Crystal; Theory; Remark; Harmonic vibrational heat capacity per unit mass at 500 K [J/g·K]; Harmonic vibrational heat capacity per unit mass at 600 K [J/g·K]
amorphous Si72Y28 oxynitride with 10% N; r2SCAN+rVV10; a learned potential made the glass; 0.769; 0.813
amorphous SiO₂-BaO-P₂O₅ (20 mol% BaO and 5.3 mol% P₂O₅, balance SiO₂); r2SCAN+rVV10; a learned potential made the glass; 0.726; 0.770